r²SCAN predicts that Ga5P3Se2S [Pmm2] has a highest longitudinal-optic (LO) polar mode frequency of 420 cm-1.
mBEEF gives Ca2VAsO7 [Cm] (+1% uniaxial strain along [100], other dimensions held) a calculated band gap of 3.92 eV.
r²SCAN shifted to the HSE06 gap+SOC predicts that rubidium calcium lead fluoride (Rb3CaPb2F9) [P-3m1] has a lowest photon energy with direct absorption coefficient α_dir ≥ 1 μm⁻¹ of 4.44 eV, a calculated absorption onset relative to the band gap of 0.00 eV, a lowest photon energy with direct absorption coefficient α_dir ≥ 10 μm⁻¹ of 4.70 eV, a direct contribution to the absorption coefficient at 589 nm of 0.00 per μm and an ideal solar cell efficiency η (thickness L = 0.5 μm, direct absorption) of 0.0 %.
r²SCAN+rVV10 predicts that thallium neptunium plutonium sulfide (Tl3Np2PuS6) [C2/m] has a shortest Np–S bond length of 2.80 angstrom, a shortest Pu–S bond length of 2.80 angstrom and a shortest Tl–S bond length of 3.23 angstrom.